First-principles data

GGA-PBEsol predicts that orthorhombic Ga4Ca (Fmmm, no. 69) has a density of states within about 0.4 eV of the Fermi level of 0.227 states/eV per atom and a highest zone-centre vibration of the computed cell of 257.2 cm⁻¹.
LDA predicts that orthorhombic Fe4Sr2P3Br3 (Amm2, no. 38) has a density of states within about 0.4 eV of the Fermi level of 0.727 states/eV per atom, a spin polarisation near the Fermi level of -25.70 % and a largest spin moment on one atom of 2.075 μB.
GGA-PBE predicts that cubic MoNb (Pm-3m, no. 221) has a density of states within about 0.4 eV of the Fermi level of 0.699 states/eV per atom and an energy of mixing from Mo and Nb in the Im-3m structure of -124.7 meV/atom.
SCAN predicts that trigonal Bi2Pb4O9 (P-3m1, no. 164) (on the lattice of Pb4Nb2O9) has a density of states within about 0.4 eV of the Fermi level of 0.100 states/eV per atom.
GGA-PBEsol predicts that rhombohedral ZnAu (R-3m, no. 166) has a density of states within about 0.4 eV of the Fermi level of 0.232 states/eV per atom, a Drude plasma energy (mean over directions) of 9.477 eV, a Drude plasma energy (in the basal plane) of 9.478 eV, a Drude plasma energy (along c) of 9.476 eV, a resistivity times mean free path, ρλ (mean over directions) of 8.183 10⁻¹⁶ Ω m² and a resistivity times mean free path, ρλ (in the basal plane) of 8.194 10⁻¹⁶ Ω m².
PW91 gives tetragonal AlTiRu2 (P4/mmm, no. 123) a density of states within about 0.4 eV of the Fermi level of 0.573 states/eV per atom.
r²SCAN gives neutral Vac_C (site 1 of 2) in monoclinic Al2Zr5C3 (C2/m, no. 12) (30-atom cell) a density of states within about 0.4 eV of the Fermi level of 0.380 states/eV per atom.
AM05 predicts that cubic La3Li (Pm-3m, no. 221) has a density of states within about 0.4 eV of the Fermi level of 1.472 states/eV per atom, a shear modulus (Hill average) of 8.27 GPa, a Young's modulus (Hill average) of 22.55 GPa, a Poisson's ratio (Hill average) of 0.363, a longitudinal speed of sound in a polycrystal of 2.650 km/s and a transverse speed of sound in a polycrystal of 1.230 km/s.
GGA-PBE gives cubic TiHf3C4 (Pm-3m, no. 221) a density of states within about 0.4 eV of the Fermi level of 0.157 states/eV per atom and an energy of mixing from TiC and HfC in the Fm-3m structure of 45.08 meV/atom.
GGA-PBEsol predicts that neutral Ta_W (site 1 of 3) in orthorhombic W3TaSe8 (Pmm2, no. 25) (24-atom cell) (remark: doubtful) has a density of states within about 0.4 eV of the Fermi level of 0.302 states/eV per atom.
r²SCAN gives Pt_Ni (site 2 of 2) in tetragonal Ni2Fe3 (P4/mmm, no. 123) (25% Pt) (remark: doubtful: it relaxed to a cell whose proportions differ from the given one's by over 8%) a density of states within about 0.4 eV of the Fermi level of 0.698 states/eV per atom, a spin polarisation near the Fermi level of -58.98 %, a net spin moment of the cell of 20.18 μB and a largest spin moment on one atom of 3.102 μB.
r²SCAN gives D022 TaAl3 (I4/mmm) a density of states within about 0.4 eV of the Fermi level of 0.161 states/eV per atom.
LDA gives orthorhombic GaInSb2 (C222, no. 21) a density of states within about 0.4 eV of the Fermi level of 0.411 states/eV per atom.
rev-vdW-DF2 predicts that Bi substituting for Te (next to 3 Mo) in TiMoTe4 (P-6m2) (1 in 16) has a density of states within about 0.4 eV of the Fermi level of 0.598 states/eV per atom.
revPBE gives cubic Ti4CN3 (Pm-3m, no. 221) a density of states within about 0.4 eV of the Fermi level of 0.356 states/eV per atom.
GGA-PBE gives an atomically thin sheet of GeMoTe3 (remark: not the ground state; doubtful) a density of states within about 0.4 eV of the Fermi level of 0.342 states/eV per atom, a spin polarisation near the Fermi level of 36.79 % and a largest spin moment on one atom of 2.154 μB.